Calculated properties

indium tin bromide (InSnBr3) (C2/m) by BEEF-vdW → unit cell volume 781.4 Å³, number of atoms in the cell 20
indium gallium aluminum arsenide (InGaAlAs3) (Imm2) by PBE → volume of the unit cell (Z = 2) 306.1 Å³, volume per atom 25.51 Å³
intermetallic La2CuAl3 (Cm) by MACE-MPA-0 (machine-learned potential) → volume of the unit cell 273.2 Å³, number of formula units Z 2
YAlO3 (R-3c) by MACE-MPA-0 (machine-learned potential) → unit-cell volume (hexagonal axes, Z = 6) 311.4 Å³
intermetallic CoCu3In6 (P3m1) by MACE-MPA-0 (machine-learned potential) → cell volume V (Z = 1) 193.5 Å³, volume per atom 19.35 Å³
barium protactinium tantalum oxide (BaPaTaO6) (Pna21) by r2SCAN → unit cell volume (Z = 4) 562.0 Å³, volume per atom 15.61 Å³
WS3 (P6/mmm) by PBE → volume of the unit cell 336.3 Å³, number of formula units Z 3
copper niobium oxide (CuNbO3) (R3c) by r2SCAN → unit cell volume (hexagonal axes, 30 atoms) 332.7 Å³
samarium tritelluride (Cmcm) by r2SCAN+rVV10 → volume of the unit cell 490.7 Å³, number of formula units Z 4
As3Li2OTh2 (P4/nmm) by r2SCAN → unit cell volume 310.9 Å³, number of atoms in the cell 16
calcium hafnium oxide (CaHf8O17) (R3) by r2SCAN → cell volume (hexagonal axes, Z = 3) 892.3 Å³
intermetallic ZrPt6Al (P4/mmm) by r2SCAN+SOC → unit cell volume 123.8 Å³, number of formula units Z 1
strontium ye'elimite (Sr4Al6O12(SO4)) (I-43m) by r2SCAN → unit-cell volume (Z = 2) 812.2 Å³, volume per atom 15.04 Å³
lanthanum orthotellurate (P21/c) by r2SCAN → volume of the conventional unit cell 277.2 Å³, number of atoms in the cell 18, volume per atom 15.40 Å³
CdZn2S2Se (P3m1) by PET-MAD-S 1.6 (machine-learned potential) → volume of the unit cell 135.1 Å³, number of formula units Z 1
titanium tin oxide (Ti3SnO8) (Immm) by r2SCAN → unit cell volume 260.1 Å³, number of atoms in the cell 24, volume per atom 10.84 Å³
lutetium gold chloride (LuAu3Cl6) (R-3) by r2SCAN → unit cell volume (hexagonal axes, Z = 3) 789.9 Å³
Rb2Hg4ScAlTe8 (P222) by vdW-DF2 → unit-cell volume 679.5 Å³, number of atoms in the cell 16
intermetallic IrCu (Pm-3m) by PBEsol → conventional cell volume 25.41 Å³, number of formula units Z 1, volume per atom 12.70 Å³
sodium platinum selenide (Na2PtSe2) (Cmc21) by r2SCAN → cell volume 450.7 Å³, number of atoms in the cell 20
magnesium zinc selenide (MgZnSe2) (R-3m) by PBE → conventional cell volume (hexagonal axes) 241.9 Å³, number of formula units Z 3, volume per atom 20.16 Å³
InBi (P4/mmm) by TPSS → unit cell volume 58.73 Å³, number of atoms in the cell 2
tin vanadium oxide (SnV2O6) (C2/c) by PBEsol → volume of the unit cell (36 atoms) 402.8 Å³
CdHgTe2 (P3m1) by PBEsol → unit cell volume 137.4 Å³, number of formula units Z 1, volume per atom 34.36 Å³
HgO6Sb2 (P-31m) by r2SCAN → cell volume (Z = 1) 119.6 Å³
lutetium scandium tantalum oxide (LuScTa2O8) (P2) by PBE → cell volume 149.0 Å³, number of formula units Z 1, volume per atom 12.42 Å³
rubidium sodium beryllium fluoride (RbNaBe2F6) (P21) by r2SCAN → volume of the conventional unit cell 295.4 Å³, number of formula units Z 2
Cd2Mg2SeTe3 (P3m1) by B1WC → unit cell volume 253.5 Å³, number of formula units Z 1, volume per atom 31.69 Å³
AlSe (I4/mcm) by PET-OMAD-S (machine-learned potential) → unit cell volume 353.2 Å³, number of atoms in the cell 16
AuCu5Sn2 (I4/mmm) by MACE-MPA-0 (machine-learned potential) → volume of the unit cell 246.2 Å³, number of formula units Z 2
hafnium platinum nickel germanide (Hf2PtNiGe2) (P-4m2) by PBE → volume of the conventional unit cell (6 atoms) 110.1 Å³
Mn2Sn3Ge (I41/amd) by PBE → conventional cell volume 505.7 Å³, number of formula units Z 4